With BEEF-vdW, we obtain for YNi2Ga [P63/mmc] a unit cell volume (8 atoms) of 133.5 Å³.
With HSE06, we obtain for B2PN [P-4m2, no. 115] a conventional cell volume of 34.33 Å³ and a number of formula units Z of 1.
With rev-vdW-DF2, we obtain for GeBiSb3Te7 [P3m1] a volume of the unit cell of 384.6 Å³ and a number of formula units Z of 1.
Calculations on the Y-Ni-In-Ga compound Y3NiIn3Ga2 [P-62m, no. 189] with r2SCAN yield a cell volume V (9 atoms) of 193.5 Å³.